Simulation summary

r2SCAN+D3(BJ) predicts that C18H12N2O2 in P-1 has a unit cell volume of 318.5 Å³ and a number of formula units Z of 1.
r2SCAN+U gives CuCdO2 in Pmma, No. 51 a volume of the conventional unit cell (8 atoms) of 93.60 Å³.
r2SCAN predicts that MgHfAu4 in C2/m, No. 12 has a conventional cell volume (12 atoms) of 215.6 Å³.
PBE predicts that FeRh6B3 in Cm, No. 8 has a unit-cell volume (40 atoms) of 462.4 Å³.
PBEsol predicts that TeSeO4 in Ima2 has a cell volume V (Z = 4) of 368.4 Å³ and a volume per atom of 15.35 Å³.
PBEsol gives Fe6GaGe2 in P-62m a unit cell volume of 106.7 Å³ and a number of formula units Z of 1.
r2SCAN predicts that AlPO4 in I-4 has a volume of the unit cell (12 atoms) of 185.3 Å³.
r2SCAN predicts that Ca6GaSiN2 in P4/mmm, No. 123 has a volume of the conventional unit cell (10 atoms) of 223.5 Å³.
r2SCAN gives Al2SbAs in I-42d, No. 122 a volume of the conventional unit cell of 415.7 Å³ and a number of formula units Z of 4.
HSE06 gives HfNb3Ru2Zn2 in I4mm, No. 107 a volume of the unit cell (Z = 2) of 261.0 Å³.
PET-MAD-S 1.6 (machine-learned potential) predicts that marcasite-type ruthenium diarsenide in Pnnm, No. 58 has a volume of the unit cell (6 atoms) of 101.5 Å³.
MACE-MPA-0 (machine-learned potential) predicts that CoRh3Sb4P4 in P1, No. 1 has a unit cell volume (12 atoms) of 219.2 Å³.